First-principles data

Crystal  Functional  Remark  Result
film of largely disordered Zr₃Al on ZrO₂, interfacial oxygen 7 nm⁻²  r2SCAN meta-GGA  a learned potential made the glass  work function of the metal surface exposed by separating the interface 3.561 eV
film of Rh₃Al on HfO₂  r2SCAN meta-GGA  a learned potential made the glass  work function of the metal surface exposed by separating the interface 4.52 eV; unrelaxed work of separation 2.17 J m-2
film of W₃Tc on Al₂O₃  r2SCAN meta-GGA  a learned potential made the glass  work function of the metal surface exposed by separating the interface 4.168 eV; unrelaxed work of separation 2.290 J m-2
AlPb on amorphous Al2O3  r2SCAN meta-GGA  a learned potential made the glass  work function of the metal surface exposed by separating the interface 3.983 eV; unrelaxed work of separation 0.763 J m-2
film of crystalline Ir₃Al on Al₂O₃, interfacial oxygen 7 nm⁻²  r2SCAN meta-GGA  a learned potential made the glass  work function of the metal surface exposed by separating the interface 5.256 eV; unrelaxed work of separation 2.543 J m-2
film of Mg₃Pt on ZrO₂  r2SCAN meta-GGA  a learned potential made the glass  work function of the metal surface exposed by separating the interface 3.36 eV
film of crystalline Lu on Al₂O₃  r2SCAN meta-GGA  a learned potential made the glass  work function of the metal surface exposed by separating the interface 3.176 eV; unrelaxed work of separation 5.304 J m-2
NbRh on amorphous HfO2  r2SCAN meta-GGA  a learned potential made the glass  work function of the metal surface exposed by separating the interface 4.052 eV; unrelaxed work of separation 2.710 J m-2
ScTa on amorphous ZrO2  r2SCAN meta-GGA  a learned potential made the glass  work function of the metal surface exposed by separating the interface 3.21 eV; unrelaxed work of separation 4.66 J m-2
film of Mo₃Al on ZrO₂  r2SCAN meta-GGA  a learned potential made the glass  work function of the metal surface exposed by separating the interface 4.095 eV; unrelaxed work of separation 2.457 J m-2
film of largely disordered TiZr on HfO₂, interfacial oxygen 7 nm⁻²  r2SCAN meta-GGA  a learned potential made the glass  work function of the metal surface exposed by separating the interface 3.704 eV
crystalline Ag3Re on amorphous HfO2 with 2 O/nm² between them  r2SCAN meta-GGA  a learned potential made the glass  work function of the metal surface exposed by separating the interface 5.213 eV; unrelaxed work of separation 1.690 J m-2
crystalline Nb3W on amorphous Al2O3 with 4.5 O/nm² between them  r2SCAN meta-GGA  a learned potential made the glass  work function of the metal surface exposed by separating the interface 4.750 eV; unrelaxed work of separation 2.213 J m-2
film of MnNb on Al₂O₃  r2SCAN meta-GGA  a learned potential made the glass  work function of the metal surface exposed by separating the interface 3.735 eV; unrelaxed work of separation 2.459 J m-2
Lu3Nb on amorphous HfO2  r2SCAN meta-GGA  a learned potential made the glass  work function of the metal surface exposed by separating the interface 3.103 eV; unrelaxed work of separation 4.031 J m-2
film of NbZn on ZrO₂  r2SCAN meta-GGA  a learned potential made the glass  work function of the metal surface exposed by separating the interface 3.999 eV; unrelaxed work of separation 1.649 J m-2
film of largely disordered PbRu on ZrO₂, interfacial oxygen 2 nm⁻²  r2SCAN meta-GGA  a learned potential made the glass  work function of the metal surface exposed by separating the interface 4.536 eV; unrelaxed work of separation 1.456 J m-2
film of MoW on HfSiO₄  r2SCAN meta-GGA  a learned potential made the glass  work function of the metal surface exposed by separating the interface 3.97 eV; unrelaxed work of separation 1.78 J m-2
crystalline Nb3Ru on amorphous ZrO2 with 4.5 O/nm² between them  r2SCAN meta-GGA  a learned potential made the glass  work function of the metal surface exposed by separating the interface 4.925 eV; unrelaxed work of separation 3.388 J m-2